Simulation summary

formula & symmetry & functional & largest persistent d-electron local moment in the paramagnet [μ_B] & largest unscreened (instantaneous) d-shell local moment [μ_B] & ratio of the quasiparticle effective mass to the band mass \\
\hline
Ti$_3$Rh$_2$CoAl$_3$ & P$\bar{6}$2m & PBEsol+DMFT & 0.342 & 1.589 & 1.461 \\
ordered Zr$_{0.5}$Ti$_{0.5}$S & Pmma & PBEsol+DMFT & 0.212 & 1.629 & 1.188 \\
VWCr$_2$ & Fm$\bar{3}$m & PBEsol+DMFT & 0.089 & 1.893 & 1.192 \\
IrCo$_4$ & C2/m & PBEsol+DMFT & 0.626 & 1.588 & 1.891 \\